Computed values

1. YScO3 (space group R32): optB88-vdW (remark: doubtful: it includes the strain energy of another functional's geometry) E_form -3.9 eV per atom